DFT results

According to hybrid DFT (HSE06), KMo3Se3 (P63/m, no. 176) has a mass per unit volume of 5.64 g/cm3.
According to r2SCAN+D4, W2SeS3 (P-6m2) has a mass per unit volume of 7.98 g/cm3 and a ΔE vs. competing phases of 10 meV/atom.
At the DFT (r2SCAN) level, Rb2NaLaSb2 (P-4m2) shows a mass per unit volume of 3.89 g/cm3, a ΔE vs. competing phases of 12 meV/atom and a cohesive energy of the solid of 2.80 eV atom⁻¹.
According to r2SCAN+rVV10, AuGaPo2 (I-42d, no. 122) has a mass per unit volume of 8.65 g/cm3, a ΔE vs. competing phases of 111 meV/atom, a cohesive energy of the solid of 2.96 eV atom⁻¹ and a DOS at the Fermi level of 0.02 per eV per atom.
At the DFT (PBE) level, As2BaLi2 (I4/mmm, no. 139) shows a mass per unit volume of 4.49 g/cm3, a ΔE vs. competing phases of -24 meV/atom, a cohesive energy of the solid of 3.09 eV atom⁻¹ and a DOS at the Fermi level of 0.04 per eV per atom.
At the r2SCAN+U level, BaCdCo2O5 (P4mm) shows a mass per unit volume of 6.69 g/cm3 and a DOS at the Fermi level of 0.27 per eV per atom.
According to r2SCAN+U, AgF3Mn (I4/mcm, no. 140) has a mass per unit volume of 5.43 g/cm3.
At the r2SCAN+rVV10 level, InTaTe4Tl2 (I-42m, no. 121) shows a mass per unit volume of 7.19 g/cm3, a ΔE vs. competing phases of 122 meV/atom and a cohesive energy of the solid of 3.52 eV atom⁻¹.
At the r2SCAN+U level, Co3Fe9O16 (P2, no. 3) shows a mass per unit volume of 5.21 g/cm3 and a ΔE vs. competing phases of 4 meV/atom.
According to r2SCAN+rVV10, CCl2NSc3 (R3m, no. 160) has a mass per unit volume of 3.45 g/cm3 and a cohesive energy of the solid of 5.90 eV atom⁻¹.
According to DFT (r2SCAN), Sc2GaSe2F5 (I-4m2) has a mass per unit volume of 3.51 g/cm3, a ΔE vs. competing phases of 44 meV/atom and a cohesive energy of the solid of 5.17 eV atom⁻¹.
At the DFT (PBE) level, ordered AgBi3Te2.5S2.5 (Pm, no. 6) shows a mass per unit volume of 6.90 g/cm3 and a cohesive energy of the solid of 2.88 eV atom⁻¹.
At the r2SCAN+rVV10 level, Cs2Mn2S4V (Ibam, no. 72) shows a mass per unit volume of 4.02 g/cm3, a ΔE vs. competing phases of 68 meV/atom and a cohesive energy of the solid of 4.14 eV atom⁻¹.
According to r2SCAN+rVV10, Hf2N2Po (P21/m, no. 11) has a mass per unit volume of 10.67 g/cm3 and a cohesive energy of the solid of 6.65 eV atom⁻¹.
According to DFT (r2SCAN), HgPd2Sc (Fm-3m, no. 225) has a mass per unit volume of 10.97 g/cm3, a cohesive energy of the solid of 3.86 eV atom⁻¹ and a DOS at the Fermi level of 0.58 per eV per atom.
According to DFT (r2SCAN), half-Heusler BiLuNi has a mass per unit volume of 11.47 g/cm3 and a cohesive energy of the solid of 4.45 eV atom⁻¹.
At the DFT (r2SCAN) level, AlF7FeRb (P4mm, no. 99) shows a mass per unit volume of 3.52 g/cm3, a ΔE vs. competing phases of 29 meV/atom and a cohesive energy of the solid of 4.73 eV atom⁻¹.
According to DFT (r2SCAN), ordered Cs0.5Rb1.5Se (P-4m2, no. 115) has a mass per unit volume of 3.35 g/cm3, a ΔE vs. competing phases of 6 meV/atom and a cohesive energy of the solid of 2.59 eV atom⁻¹.
At the DFT (r2SCAN) level, ordered Cs0.5K0.5TaSi2O7 (Amm2, no. 38) shows a mass per unit volume of 4.50 g/cm3, a ΔE vs. competing phases of 21 meV/atom and a cohesive energy of the solid of 6.42 eV atom⁻¹.
According to r2SCAN+rVV10, CaNi5Sn2 (I4/mcm, no. 140) has a mass per unit volume of 7.22 g/cm3, a ΔE vs. competing phases of 268 meV/atom, a cohesive energy of the solid of 4.23 eV atom⁻¹ and a DOS at the Fermi level of 1.13 per eV per atom.
At the r2SCAN+D4 level, Cl5PS2 (P1, no. 1) shows a mass per unit volume of 1.93 g/cm3 and a ΔE vs. competing phases of 65 meV/atom.
According to DFT (r2SCAN), As3PrZn3 (P63/mmc, no. 194) has a mass per unit volume of 6.00 g/cm3 and a ΔE vs. competing phases of -14 meV/atom.
At the DFT (r2SCAN) level, Al2CaSe4 (Fd-3m, no. 227) shows a mass per unit volume of 3.95 g/cm3 and a cohesive energy of the solid of 3.97 eV atom⁻¹.
According to r2SCAN+U, I6MnTl2 (P4/mnc, no. 128) has a mass per unit volume of 5.95 g/cm3, a ΔE vs. competing phases of 102 meV/atom and a DOS at the Fermi level of 0.23 per eV per atom.